Computed values

molybdenum disulfide/tungsten disulfide van der Waals heterostructure by HSE06 with r2SCAN's spin-orbit shift -> computed band gap of WS<sub>2</sub> 2.044 eV, computed band gap of MoS<sub>2</sub> 2.074 eV
silicon triboride (100) [Imma] with a FeAl<sub>3</sub>Si<sub>2</sub> (001) [Pbcn] overlayer by r2SCAN+rVV10 (remark: this method failed a lab check: work of separation) -> ideal work of separation (W<sub>sep</sub>) 3.17 J/m2
monoclinic Sc<sub>2</sub>Mg<sub>3</sub>Al<sub>3</sub> (space group Pm, #6) by r2SCAN meta-GGA -> second-order elastic constant C<sub>11</sub> 145 GPa, second-order elastic constant C<sub>12</sub> 32.5 GPa, second-order elastic constant C<sub>13</sub> 32.1 GPa, second-order elastic constant C<sub>22</sub> 116 GPa, second-order elastic constant C<sub>23</sub> 42.8 GPa, second-order elastic constant C<sub>33</sub> 115 GPa
tetragonal Rb<sub>2</sub>MgMnF<sub>6</sub> (space group P4/mmm, #123), (001) in-plane biaxial strain of +1.5% by DFT (PBEsol) (remark: not the ground state) -> total magnetic moment per atom 0.50 μB/atom
orthorhombic AgNb<sub>3</sub>O<sub>8</sub> (space group Ibam, #72), silver-on-niobium antisite, 8j site at (0.24, 0.23, 0) by r2SCAN with HSE06 band edges -> emission FWHM at 300 K for hole capture in charge state -3 0.47 eV
rhombohedral Pb<sub>5</sub>SSe<sub>3</sub>Te (space group R3m, #160) by HSE06 hybrid DFT -> computed band gap E<sub>g</sub> 0.88 eV
Pd4GeSe8 (space group R-3m) by r2SCAN meta-GGA -> Pd 4d electron count per atom (filled states) 8.8, palladium 4d band centre (filled states only, Fermi level at zero) -3.94 eV, Ge 4s electron count per atom (filled states) 1.6, germanium 4s band centre (filled states only, Fermi level at zero) -8.04 eV, Ge 4p electron count per atom (filled states) 2.1, Se 4p electron count per atom (filled states) 4.3
triclinic Li<sub>5</sub>Ti<sub>4</sub>Nb<sub>5</sub>SiO<sub>25</sub> (space group P1, #1) by r2SCAN, of the electrons alone, at long wavelengths -> double refraction 0.015, refractive index (RI) 2.179